DFT results

Formula  Symmetry  Theory  Result
ordered In₀.₂₅Ga₀.₂₅Al₀.₅N  P3m1  PBEsol  unit cell volume 190.0 Å³; number of atoms in the cell 16
C54 titanium digermanide  -  PBE  unit cell volume 387.9 Å³; number of atoms in the cell 24
B3AlP2As2  R3m  PBE  unit cell volume (hexagonal axes) 354.3 Å³; number of formula units Z 3
BrClCo  Pmn2₁  r²SCAN+U  volume of the unit cell 134.4 Å³; number of atoms in the cell 6
strontium iron copper arsenide (Sr₂Fe₃CuAs₄)  P4₂/mcm  r2SCAN  unit cell volume (Z = 2) 400.2 Å³; volume per atom 20.01 Å³
indium(III) selenide (In₂Se₃)  R3m  r²SCAN+rVV10  cell volume V (hexagonal axes, Z = 3) 409.5 Å³
bertrandite Be₄H₂O₉Si₂  -  vdW-DF3-opt2  volume of the conventional unit cell (68 atoms) 603.8 Å³
geikielite (magnesium titanate)  R3̄  PET-OMat-S (machine-learned potential)  cell volume (hexagonal axes) 316.5 Å³; number of atoms in the cell 30
AuHS  Aem2  rVV10  volume of the unit cell (Z = 4) 222.8 Å³
KN₁₂Si₆Ta₃  P6̄2m  r2SCAN  volume of the conventional unit cell (Z = 1) 271.3 Å³
titanium carbide (TiC)  P6/mmm  r2SCAN  conventional cell volume (6 atoms) 63.85 Å³; volume per atom 10.64 Å³
thallium indium tantalum sulfide (Tl₂InTaS₅)  Pc  r2SCAN  conventional cell volume (72 atoms) 1902 Å³
GeS₃Sn  P2₁/c  r²SCAN+rVV10  unit cell volume 486.8 Å³; number of formula units Z 4
Ba-Ag compound Ba₅Ag₆  Cmmm  r2SCAN  volume of the unit cell 766.9 Å³; number of formula units Z 2
F₅Ge₂O  C2  r²SCAN+rVV10  cell volume V 193.3 Å³; number of atoms in the cell 16
potassium thallium bromide (KTlBr₂)  P3̄m1  LDA  unit cell volume (Z = 1) 131.9 Å³